crystal, space group, case, functional, remark, result, experimental value
tetragonal Pd₅Ag₄ (100) surface, #139, -, r²SCAN, -, work function Φ 4.58 eV, -
rhombohedral Na₂AgYCl₆, #146, -, r²SCAN+rVV10, -, formation energy relative to the convex hull 13 meV per atom; cohesive energy Ec 3.83 eV/atom; mass per unit volume 3.03 g cm⁻³, -
orthorhombic BaInCuS₃, #63, -, PBEsol, -, electron band mass 0.18 m₀, -
hexagonal ordered Hf₀.₅Zr₀.₅N, #194, -, r²SCAN, -, density of states at the Fermi level 0.061 per eV per atom, -
orthorhombic BaNi₂As₄, #70, -, r²SCAN, -, L* value 73; color coordinate a* -1; b* 3; C*ab 3, -
LaAuGa2, Cmcm, -, r²SCAN, -, L* value 81; color coordinate a* -1; b* 1; C*ab 1, -
Ho2SiO4S, Pbcm, at 300 K, r²SCAN, -, median mean free path of heat carriers 20 nm; κ-weighted median phonon speed 2.4 km s⁻¹; median lifetime of the phonons responsible for heat conduction 8.8 ps, -
hexagonal Na₂O₂, #189, -, r²SCAN, -, formation energy relative to the convex hull 0.0 meV per atom; cohesive energy Ec 3.16 eV/atom; mass per unit volume 2.67 g cm⁻³, density 2.6 g/cm³ (hexagonal)
tetragonal ordered Sn₀.₅Ge₀.₅P, #122, -, PBEsol, doubtful: the cell is unstable against strain in DFT, elastic tensor component C11 95.13 GPa; elastic tensor component C12 49.78 GPa; elastic tensor component C13 34.02 GPa; elastic tensor component C33 38.69 GPa; elastic tensor component C44 19.62 GPa, -
tetragonal TlScSe₄, #125, -, r²SCAN+rVV10 shifted to the HSE06 gap, -, n⊥c (λ = 589 nm) 4.09; refractive index nc at 589 nm 3.41, -
hexagonal HfOsP, #189, -, r²SCAN, -, density of states at the Fermi level with spin-orbit coupling 0.51 per eV per atom; atomization energy per atom with SOC 6.68 eV/atom, -
monoclinic C₅H₆OS, #14, -, r²SCAN+rVV10, -, formation energy relative to the convex hull 238 meV per atom; cohesive energy Ec 4.61 eV/atom; mass per unit volume 1.45 g cm⁻³, -
cubic Sr₃Ni₄Ga₄, #217, -, r²SCAN, -, compression modulus 75 GPa, -
rhombohedral Sc₂BiSe (10-10) surface, #166, 4.6 Å thick film, r²SCAN, -, density of states within about 0.2 eV of the Fermi energy 0.487 states/eV per atom, -
cubic Au₃NbTe₄, #215, -, r²SCAN, without LO-TO splitting, highest Γ-point phonon frequency 226 cm⁻¹, -
tetragonal Ca₄Pd₃Pt, #123, -, r²SCAN, -, density of states at the Fermi level with spin-orbit coupling 0.31 per eV per atom, -
tetragonal NdIrSi₃, #107, -, r²SCAN, -, average Bader charge of Nd 1.62 e; average Bader charge of Ir -2.37 e; average Bader charge of Si 0.25 e, -
half-Heusler HfRhSb, F-43m, "(111) surface, ending in Hf over Rh, from the bulk band edges", HSE06, -, surface ionization potential (IP) 3.99 eV, -
tetragonal Hf₃Mn₂Ag, #123, -, r²SCAN, -, density of states at the Fermi level with spin-orbit coupling 0.60 per eV per atom, -
monoclinic KCu₂Mg₂V₃O₁₂, #15, -, r²SCAN+U, -, n(O 2p) per atom summed over filled states 5.0; occupied O 2p band center relative to the valence band maximum -2.46 eV, -
orthorhombic Sr₃Ag₂As₃, #71, -, r²SCAN, -, mass per unit volume 5.39 g cm⁻³; decomposition energy (negative if stable) 54 meV per atom; cohesive energy Ec 3.43 eV/atom, -
cubic Bi₂MnSe₄, #227, -, r²SCAN+rVV10, -, compression modulus 56 GPa, -
monoclinic Ba₅CmO₆, #12, -, r²SCAN, -, Ba 5d partial density of states at the Fermi level per eV per Ba atom 0.36; Cm 6d PDOS at EF (states/eV/Cm atom) 0.12; Cm 5f PDOS at EF (states/eV/Cm atom) 0.040; O 2p partial density of states at the Fermi level per eV per O atom 0.015, -
orthorhombic Tl₂SnVF₆, #59, -, r²SCAN + SOC, -, spin magnetization 0.19 T, -